We ran revPBE0 on Cd2Hg2ZnSe5 in Cm (on the lattice of Cd2Hg2ZnS5) and found that its calculated minimum direct band gap is 1.800 eV.

When ordered Ga0.2Al0.8Sb in I-4 is calculated with DD-PBE0, the calculated minimum direct band gap is 1.606 eV. As measured, Ga0.2Al0.8Sb (alloy, F-43m) has a band gap of 1.49 eV (300 K, cast ingot, p-type 8.6e17 to 2.8e18 cm-3, optical).

We ran HISS on Pb3SnSe4 in P4/mmm and found that its calculated minimum direct band gap is 0.290 eV.

We ran HISS on BeAl2SiN4 in I-42m and found that its calculated minimum direct band gap is 5.454 eV.